DFT results

r2SCAN run on Hf2TcOs in Fm-3m finished: magnetic moment = 0.00 μB/formula unit